Simulation summary

Crystal  Symmetry  System  Theory  Remark  Result
stannite CuZn2InS4  -  missing S atom, optimal growth conditions for forming the defect  r2SCAN with HSE06 band edges  further charges may be stable  formation energy at the VBM for charge state +2 0.73 eV; formation energy at the VBM for charge state +1 1.32 eV; formation energy at the VBM for charge state 0 1.80 eV; formation energy at the VBM for charge state -1 4.13 eV; formation energy at the VBM for charge state -2 6.22 eV
1T-VS2  No. 164  substitutional Te on the vanadium site, 25% Te substitution  rVV10+SOC  -  near-Fermi-level density of states (DOS, window half-width ≈ 0.4 eV) 0.433 states/eV per atom; total spin magnetic moment of the cell 3 μB; maximum local spin moment 1.094 μB; maximum absolute m_orb over all atomic sites 0.015 μB